Calculated properties

Task: estimate the vdW-DF-cx result for monoclinic AgCoP4 (P21/c, No. 14).
Answer: unit-cell volume (12 atoms) 180.5 Å³ and volume per atom 15.04 Å³

Q: What does MACE-MPA-0 (machine-learned potential) give for monoclinic Li3AsSSe3 (Cm, No. 8)?
A: The unit-cell volume (16 atoms) is 382.0 Å³.

Task: estimate the PET-OMAD-S+D3(BJ) (machine-learned potential) result for Sn5S3Se7 (Cm).
Answer: unit-cell volume 683.5 Å³, number of atoms in the cell 30 and volume per atom 22.78 Å³

Q: What does SevenNet-l3i5 (machine-learned potential) give for B2Al2N3As (Pmm2) (remark: doubtful: it relaxed to a cell whose proportions differ from the given one's by over 8%)?
A: The unit-cell volume is 81.69 Å³ and the number of formula units Z is 1.

Task: estimate the GGA-PBE result for orthorhombic MoW2Si6 (C222, No. 21).
Answer: unit-cell volume (Z = 2) 244.0 Å³

Q: What does LDA give for trigonal AuSbSe2 (P3m1, No. 156)?
A: The unit-cell volume is 111.1 Å³, the number of atoms in the cell is 4 and the volume per atom is 27.77 Å³.

Q: What does HSE06 give for monoclinic RhLa3O6 (P21/c, No. 14)?
A: The unit-cell volume is 291.2 Å³, the number of formula units Z is 2 and the volume per atom is 14.56 Å³.

Task: estimate the r²SCAN result for hexagonal Rh2Os2W (P63/mmc, No. 194).
Answer: unit-cell volume 142.4 Å³, number of atoms in the cell 10 and volume per atom 14.24 Å³

Task: estimate the GGA-PBEsol result for cubic InCuPdZr (F-43m, No. 216).
Answer: unit-cell volume (Z = 4) 267.5 Å³ and volume per atom 16.72 Å³

Task: estimate the PET-OMat-S (machine-learned potential) result for rhombohedral VZrC2 (R-3m, No. 166).
Answer: unit-cell volume (hexagonal axes) 131.4 Å³ and number of atoms in the cell 12

Q: What does r²SCAN give for Cs2Au (Pbcn)?
A: The unit-cell volume (12 atoms) is 777.8 Å³.

Task: estimate the r²SCAN result for hexagonal MoHfC2 (P63/mmc, No. 194).
Answer: unit-cell volume 89.47 Å³, number of atoms in the cell 8 and volume per atom 11.18 Å³

Task: estimate the r²SCAN result for TlGeTaO5 (C2/c).
Answer: unit-cell volume (Z = 4) 456.3 Å³ and volume per atom 14.26 Å³

Q: What does r2SCAN+rVV10 give for monoclinic SnCdLi2S4 (P21, No. 4)?
A: The unit-cell volume is 371.8 Å³ and the number of formula units Z is 2.

Q: What does N12 give for rhombohedral Ni9TiZrY (R3m, No. 160)?
A: The unit-cell volume (hexagonal axes) is 463.5 Å³ and the number of atoms in the cell is 36.

Task: estimate the HSE06+D3 result for Tl2Ba2CaCu2O8 (I4/mmm).
Answer: unit-cell volume 431.4 Å³ and number of formula units Z 2